DFT results

antiperovskite potassium auride oxide by hybrid DFT (HSE06) => high-frequency dielectric constant 3.67, RI 1.92, birefringence δ 0.000, reflectivity below the band gap 0.099, electronic contribution to the polarizability 15.6 Å³ per formula unit